| compound | symmetry | case | method | remark | result | measured |
|---|---|---|---|---|---|---|
| Se8VW3 | P-6m2, hexagonal | for T = 600 K | r²SCAN+rVV10 | - | median group velocity vg of the heat carriers in the most thermally resistive direction 1.3 km/s; median phonon lifetime (heat-carrying modes, minimum-κ direction) 73 ps | - |
| BaCa2WN4 | Pmn21 | - | DFT (r2SCAN) | - | spontaneous polarization Ps 83.0 μC/cm2; barrier height for polarisation switching, upper bound 166 meV per atom; polar double-well depth (upper bound) 166 meV per atom; upper bound on the ideal switching field 46.7 MV/cm; total-energy difference E(nonpolar reference) − E(polar) 166 meV per atom | - |
| amorphous Zr83Ba17 oxide | - | - | r²SCAN+rVV10 | a learned potential made the glass; this method failed its lab check; its conductivities tend to be low | AF thermal conductivity at 600 K 0.953 W/(m·K) | - |
| FeNi | P-6m2 | - | DFT (r2SCAN) | - | magnetisation μ0M 1.79 T; spin polarization of the density of states at the Fermi level -58 % | FeNi (fcc, Fm-3m): saturation magnetisation 1.6 T |
| I4/mmm In(001) on P213 PtAl(100) | - | - | r²SCAN+rVV10 | - | interface separation energy 1.76 J/m²; shortest interatomic distance across the interface 2.71 Å; Φ(In) − Φ(PtAl) -0.647 eV | - |
| HfPt6Cu5 | Cmmm | - | DFT (r2SCAN) | - | bare plasma frequency ωpl 5.35 eV; RMS Fermi velocity 6.64 ×10⁵ m/s; product of electrical resistivity ρ and carrier mean free path λ 11.8 ×10⁻¹⁶ Ω m²; ωp,min 4.85 eV; highest plasma frequency ωp in any direction 5.76 eV; ρ0λ along the best axis 10.2 ×10⁻¹⁶ Ω m² | - |
| Eu2I5K | P2_1/c, monoclinic | for T = 300 K | r²SCAN+rVV10 | - | third- to second-order force ratio F3/F2 in percent at classical thermal displacements 24; four-phonon scattering as a percentage of all scattering of heat-carrying phonons 13; percentage of lattice thermal conductivity from wave-like tunnelling 44 | - |
| IrMgRhZn | F-43m, cubic | 193Ir Mössbauer effect | DFT (r2SCAN) | - | Ir Mössbauer isomer shift with respect to iridium metal -0.62 mm/s; quadrupolar splitting for Ir 0.00 mm/s | - |
| Cu3Zn4Ga | P-6m2 | - | DFT (r2SCAN) | - | magnetic moment per atom 0.00 μB per atom | - |
| BaS3Te | Pnma, orthorhombic | for T = 300 K | r²SCAN+rVV10 | - | third- to second-order force ratio F3/F2 in percent at classical thermal displacements 19; four-phonon scattering as a percentage of all scattering of heat-carrying phonons 17; percentage of lattice thermal conductivity from wave-like tunnelling 23 | - |
| (100)-oriented HfMg2O4 surface | C2/m, monoclinic | 5.3 Å thick | hybrid DFT (HSE06) | - | computed lowest direct bandgap 5.752 eV | - |
| BiRb3S6Tm2 | C2/m, monoclinic | - | r²SCAN+rVV10 | - | me* 0.65 m₀ | - |
| NiSeO4·H2O | C2/c | - | r²SCAN+U | - | magnetic moment per atom 0.00 μB per atom | - |
| SSbY2 | R-3m, rhombohedral | - | r²SCAN+rVV10 | - | elastic constant C11 138 GPa; elastic constant C12 37.7 GPa; elastic constant C13 59.9 GPa; elastic constant C33 126 GPa; elastic constant C44 70.3 GPa; elastic constant C14 22.2 GPa | - |
| HfNZr3 | Pm-3m, cubic | - | DFT (r2SCAN) | - | maximum phonon energy 63 meV | - |
| (110)-oriented AgBi2CuIn2 surface | F222, orthorhombic | 7.2 Å thick | HSEsol | - | work function φ 4.27 eV | - |
| Al3YC3 | R-3m, rhombohedral | disordered solid solution | DFT (r2SCAN) | The cell didn't keep the structure that is given, since its atoms moved up to 1.2 Å from their sites, so its values are those of a distorted form | average length of the aluminum–carbon bonds in this structure 2.06 Å; average length of the yttrium–carbon bonds in this structure 2.35 Å | - |
| Hf3ZnAl3Si2 | P-62m | - | DFT (PBEsol) | - | K0 134 GPa | - |
| R-3c CaCO3(0001) on Pnma Ca2Si(100) | - | - | r²SCAN+rVV10 | - | interface separation energy 1.38 J/m²; shortest interatomic distance across the interface 2.37 Å; dipole-induced potential shift at the interface -1.23 eV | - |
| HgSnSr | P6_3mc, hexagonal | +2% uniaxial deformation along [0001], cell otherwise fixed | DFT (r2SCAN) | - | lowest zone-center optical phonon frequency (negative if imaginary) 42.44 cm-1 | - |
| (101)-oriented PRu2SiSr surface | I4mm, tetragonal | terminated by a half layer of Sr over Ru and P | DFT (r2SCAN) | - | work function φ 2.81 eV | - |
| AuBa4Ga | P4/mmm, tetragonal | Y atom occupying a Ba lattice site (next to 5 Ba and 4 Ga), 1 in every 16 substituted | hybrid DFT (HSE06) | - | density of states within about 0.4 eV of the Fermi energy 0.807 states/eV per atom | - |
| defect chalcopyrite cadmium indium telluride | - | - | HSE06+SOC | - | undoped electrical conductivity over relaxation time along the a axis at 900 K 0.00069 ×10¹⁸ per Ω m s; ratio of c-axis electrical conductivity to relaxation time at 900 K without doping 0.00049 ×10¹⁸ per Ω m s | - |
| MnO6Sr2W | P2_1/c, monoclinic | biaxially strained by +2.4% in the (100) plane | PBEsol0 | not the ground state | computed band gap 3.47 eV | - |